DFT results

Y₆PdAl in I4/mmm, tetragonal
functional: r²SCAN
number of electrons outside the atoms per formula unit: 0.26

Sc12Co6In in Im-3
functional: r²SCAN
number of electrons outside the atoms per formula unit: 1.09

Cs₃O in P6₃/mcm, hexagonal
functional: r²SCAN+rVV10
number of electrons outside the atoms per formula unit: 0.12

Sr₅Ga₂N₄ in Cmce, orthorhombic
functional: r²SCAN
number of electrons outside the atoms per formula unit: 0.32